| Compound | Symmetry | Case | Theory | Result |
|---|---|---|---|---|
| Cr0.5Ti0.5B2 | P6/mmm | random alloy | DFT (r2SCAN) | formation energy -0.71 eV/atom |
| BaFeO3 | P63/mmc, hexagonal | - | r2SCAN+U | states at the Fermi level 0.078 per eV per atom |
| ordered Cd0.75Zn0.25S | P63mc, hexagonal | - | r2SCAN+rVV10 | shear modulus 19 GPa; Young's modulus 52 GPa |
| FrPb2F5 | I4/mmm | - | DFT (PBEsol) | lowest optical phonon at the zone centre (negative if imaginary) 46.13 cm⁻¹; mean electronic relative permittivity 3.397; long-wavelength refractive index (mean over directions) 1.843; birefringence (extraordinary less ordinary index) -0.112 |
| Ag2S3Si | Cmc21, orthorhombic | - | DD-r2SCANH | calculated smallest direct gap 3.138 eV |
| CoITh | P-3m1, trigonal | - | r2SCAN+rVV10 | formation energy -0.72 eV/atom |
| NaPZn | P4/nmm, tetragonal | n-type carriers | HSE06 + spin-orbit coupling | Seebeck coefficient at 300 K (doping 1e+18 per cm³) -400 μV/K; Seebeck coefficient at 300 K (doping 1e+19 per cm³) -212 μV/K; Seebeck coefficient at 300 K (doping 1e+20 per cm³) -76 μV/K; Seebeck coefficient at 300 K (doping 1e+21 per cm³) -48 μV/K |
| Hf2NiPdGe2 | P-4m2 | - | DFT (r2SCAN) | volume 17.7 Å³/atom |